Computed values

Formula	Space group	System	Method	Remark	Result
Ga₂O₃(100) [C2/m] with a Ti(101̄0) [P6₃/mmc] overlayer	-	-	r2SCAN+rVV10	-	minimum interfacial distance 1.98 angstrom; interface dipole potential -0.258 eV
VCa₃N₃	Cmcm	-	HSE06	or more	largest principal hole effective mass (HSE06) 50 m0
AuPd₂V	P4/mmm	-	r2SCAN	-	incompressibility 164 GPa
gamma-Ge3N4	Fd-3m	C on N's site	HSE06	-	charge-state transition level (+/0) referenced to the VBM 0.77 eV; charge-state transition level (+/0) under the CBM 2.67 eV; charge-state transition level (0/-) referenced to the VBM 1.12 eV; charge-state transition level (0/-) under the CBM 2.32 eV
fergusonite lutetium niobate	-	-	r2SCAN	-	pressure derivative of the highest mode frequency 2.7 cm-1/GPa; −∂ln ν/∂ln V for the topmost phonon mode 0.52; minimum mode Grüneisen parameter for frequencies at or above 50 cm-1 -1.1; elastic bulk modulus 160 GPa
Ca₂KCsSb₂	P4mm	-	r2SCAN	-	volume 41.6 Å³/atom
tetragonal zinc orthotitanate	-	nitrogen replacing oxygen (NO), Wyckoff position 8d at (0.02, 0.26, 0.25)	r2SCAN with HSE06 band edges	-	0–0 transition energy for electron capture starting from charge state 0 2.57 eV; relaxation energy E_rel (electron capture, initial charge 0) 0.94 eV; average phonon energy for electron capture in charge state 0 61 meV; lower limit on the Huang–Rhys factor for electron capture by a center of charge 0 15.5; classical nonradiative multiphonon (NMP) barrier for electron capture in charge state 0 0.71 eV; photoluminescence peak energy for radiative recombination of a conduction-band electron with the defect in charge state 0 1.63 eV
PuUSr₂O₆	P2₁/c	-	r2SCAN+U shifted to the HSE06 gap	-	refractive index at 589 nm in a direction 49° from the a axis 2.20; b-axis refractive index at 589 nm 2.21; 589 nm refractive index for polarization 14° off the c-axis 2.25
BAl4As4Sb	Imm2	-	GW (G0W0@r2SCAN)	-	calculated minimum direct band gap 1.277 eV
ZrCuSiAs-type LaZnAsO	P4/nmm	F on O's site, in the growth that favours it most	r2SCAN with HSE06 band edges	further charges may be stable	formation energy (charge +1, Fermi level at VBM) -0.91 eV
Ir₂DyB₂(111) surface	Fddd	Dy-terminated, with B beneath	r2SCAN	-	work function Φ 3.54 eV
Pd₄BaO₈	R3̄m	-	PET-OMat-S (machine-learned potential)	-	minimum optical phonon frequency ω_min at the Γ point (imaginary modes negative) -138.5 1/cm
In₄Ag₄Ca₃	Immm	-	r2SCAN	-	avg. Bader charge (Ca) 1.40 e; avg. Bader charge (Ag) -0.90 e; avg. Bader charge (In) -0.15 e
Sc4PdPt3	P4/mmm	-	r2SCAN	metallic, and in good metals electrons carry most of the heat	Pugh's ratio B/G 3.24; compressional wave velocity 4.46 km s⁻¹; transverse wave speed cT 2.09 km s⁻¹; average sound velocity 2.35 km s⁻¹; ΘD 268 K; amorphous limit of the lattice thermal conductivity 0.71 W m-1 K-1
YBO₂Se	Cmc2₁	holes	HSE06 + spin-orbit coupling	-	thermopower S with 1e+18 carriers/cm³ at 900 K 624 uV/K; thermopower S with 1e+19 carriers/cm³ at 900 K 426 uV/K; thermopower S with 1e+20 carriers/cm³ at 900 K 228 uV/K; thermopower S with 1e+21 carriers/cm³ at 900 K 63 uV/K
In₂RhZr	Cmcm	-	r2SCAN	-	perceptual lightness L* 81; CIE a* -2; CIELAB b* 8; C* value in CIELAB color space 8